First-principles data

formula; symmetry; method; result
cubic TiNbVW; No. 216; r2SCAN; "volume of the unit cell 259.8 Å³; number of atoms in the cell 16"
monoclinic MgSnAt4; No. 12; PET-MAD-S 1.6+D3(BJ) (machine-learned potential); volume of the unit cell (Z = 2) 489.2 Å³